We ran r2SCAN+D3(BJ) on C10H7N3 (P-1) (+2.4% biaxial strain in the (010) plane) and found that its maximum distance from H to its first-shell neighbors is 1.084 Å and its relative change in the (010) interplanar spacing is -2.067 %.